Simulation summary

We ran DFT-r2SCAN on Pb4TiO6 (Cc, monoclinic) (remark: signs depend on the cell's orientation) and found that its second-harmonic coefficient (d33) is -8.91 pm/V, its second-harmonic coefficient (d11) is 6.95 pm/V, its second-harmonic coefficient (d13) is -6.87 pm/V, its second-harmonic coefficient (d12) is -2.55 pm/V, its second-harmonic coefficient (d31) is -2.21 pm/V and its second-harmonic coefficient (d32) is 1.96 pm/V.